Crystal; Space group; Theory; Result
Mg₃N₄W; Pmn2₁; DFT-r2SCAN; highest polar longitudinal frequency 917 cm-1
AuHfNTi; Cmcm; DFT-r2SCAN; states at the Fermi level 0.28 per eV per atom